1. chalcopyrite CuBSe2 (space group I-42d), Se 3d core level, reference: 2H-NbSe2, in space group 194: DFT (r2SCAN) core-level-to-VBM binding energy difference 55.07 eV, core-level binding energy shift 1.97 eV, initial-state shift 1.28 eV, final-state contribution to the core-level shift 0.69 eV
2. Mg3V2O8 (space group Cmce), Mg 2p3/2 core level: hybrid DFT (HSE06) core-level-to-VBM binding energy difference 46.71 eV